Simulation summary

We ran PBE0 on a complex of an interstitial K atom and a S substitutional on O in alpha-quartz SiO$_{2}$ (remark: S_O–K_i(+2) is lower with its parts further apart; S_O–K_i(+1) is lower with its parts further apart) and found that its (+/2+) charge transition level above the VBM is 0.94 eV.
We ran r²SCAN+SOC on GaAl$_{4}$P$_{5}$ in Imm2 and found that its intrinsic a-axis conductivity normalised by the relaxation time τ at 900 K is 0.00011 ×10¹⁸ per Ω m s, its intrinsic b-axis conductivity per unit relaxation time (σ$_{b}$/τ) at T = 900 K is 9.3e-05 ×10¹⁸ per Ω m s and its undoped conductivity σ along lattice vector c divided by scattering time τ at 900 K is 0.00010 ×10¹⁸ per Ω m s.